| Compound | Symmetry | Method | Frequency of the most intense IR-active phonon [cm^-1] | Absolute infrared intensity of the most intense band [km/mol] | ΣI_IR [km/mol] | Highest infrared-active longitudinal optical mode frequency [cm^-1] |
|---|---|---|---|---|---|---|
| Mg$_3$HgS$_4$ | P$\bar{4}$3m, #215 | r²SCAN | 325 | 1268 | 3000 | 406 |